Simulation summary

DFT-LDA run on rhombohedral Sr₃Ga₃Si₂GeH₃ (R3, no. 146) finished: mixing energy relative to SrGaGeH and SrGaSiH in the P3m1 structure = 0.101 meV per atom